Task: estimate the G0W0 from r²SCAN result for Al14Mg3O24 (#8).
Answer: computed band gap by G0W0 8.04 eV